Calculated properties

Crystal & Space group & Functional & Result & measured \\
\hline
orthorhombic indium vanadate & - & HSEsol & theoretical least direct gap 4.88 eV; theoretical band gap with spin-orbit coupling 4.88 eV; density 4.80 g/cm³; energy above competing phases -36 meV/atom & InVO4 (phase not stated): density = 4.61 g/cm³ (crystalline phase) \\
C$_{19}$H$_{18}$N$_{2}$O & Cc & hybrid DFT (HSE06) & theoretical least direct gap 2.75 eV; theoretical band gap with spin-orbit coupling 2.75 eV & - \\